compound & space group & system & functional & remark & result \\
\hline
NdTeCl & #129 & - & HSE & - & 600 K intrinsic carrier concentration 2.3e+15 cm^-3; 900 K intrinsic carrier concentration 1.2e+17 cm^-3 \\
IrSn$_{2}$ deposited on CdSe(000$\bar{1}$) & - & - & r²SCAN & - & areal energy density of the interface 0.50 J/m² \\
lutetium iodide LuI$_{3}$ & #148 & - & r2SCAN shifted to the HSE06 gap with spin–orbit coupling & - & refractive index extrapolated to infinite wavelength 2.11; high-frequency dielectric constant 4.44; 589 nm refractive index 2.20; Δn(λ → ∞) 0.035; birefringence (λ = 589 nm) 0.046; constringence 17 \\
Ca3WO6 & P21/c & La on Ca's site, site 4e at 0.23 0.06 0.74 & HSE & further charges may be stable & zero-phonon line for hole capture in charge state 0 4.24 eV; E$_{rel}$ (h⁺ capture at q = 0) 0.94 eV; average phonon energy ⟨ħω⟩ for hole trapping at a defect of charge 0 84 meV; HR factor S, lower limit (h⁺ capture, charge state 0) 11.3; classical activation energy for non-radiative capture of a hole by the defect with charge 0 2.89 eV; E$_{em}$ (radiative h⁺ capture, initial charge 0) 3.30 eV \\
KAsO$_{2}$ & #57 & holes & r2SCAN with spin–orbit coupling & The holes are so heavy that they may hop rather than move in bands, which the calculation assumes & peak τ-scaled power factor σS²/τ at 300 K 15 ×10¹⁰ W/(m K² s); peak τ-scaled power factor σS²/τ at 600 K 18 ×10¹⁰ W/(m K² s); peak τ-scaled power factor σS²/τ at 900 K 17 ×10¹⁰ W/(m K² s) \\
zirconium zinc germanide ZrZnGe$_{2}$ & #129 & - & r²SCAN & - & E$_{form}$ -0.47 eV atom⁻¹ \\
Rb2AlBr5 & I4mm & - & r2SCAN+rVV10 shifted to the HSE06 gap & - & direct optical absorption onset E$_{onset}$ at 1 μm⁻¹ 4.86 eV; calculated onset–gap separation (E$_{onset}$ − E$_{gap}$) 0.43 eV; direct optical absorption onset E$_{onset}$ at 10 μm⁻¹ 5.85 eV; coefficient of direct absorption for 589 nm light 0.00 per μm; ideal solar cell efficiency η (thickness L = 0.5 μm, direct absorption) 0.0 % \\
Ag$_{2}$MgGeO$_{4}$ & #82 & - & an optimally tuned hybrid (PBE-based) & - & optimally tuned short-range exact-exchange fraction 41.3 %; quadratic spread of the Wannier function used to tune the functional 0.75 Å² \\
intermetallic TaNiIr$_{2}$ & #123 & - & r²SCAN & - & Ta-5d N(E$_{F}$) per eV per Ta atom 0.13; Ni-3d N(E$_{F}$) per eV per Ni atom 0.40; Ir-5d N(E$_{F}$) per eV per Ir atom 0.37 \\
CMo$_{2}$ & #164 & (10$\bar{1}$0) in-plane biaxial strain of -1.5% & HSE & - & DOS within ~0.2 eV of E$_{F}$ 0.367 states/eV per atom; mean carrier speed at the Fermi energy 7.894 10⁵ m/s; strain-induced change in total energy 11.60 meV/atom; average in-plane stress (tensile positive) -10.28 GPa \\
MoCo5Al2 & R-3m & - & HISS & doubtful: the run may have ended in a false, metastable or unconverged electronic or spin state & DOS within ~0.2 eV of E$_{F}$ 0.377 states/eV per atom; spin polarization near the Fermi level -15.35 %; max. atomic spin moment m$_{s}$ 1.962 Bohr magnetons \\
Cmcm AgCuS(100) on Pc Ag2ZnSiS4(010) & - & - & r2SCAN+rVV10 with HSE06 band edges & - & valence band offset E$_{v}$(film) − E$_{v}$(substrate) 1.25 eV; conduction band offset E$_{c}$(film) − E$_{c}$(substrate) -0.605 eV \\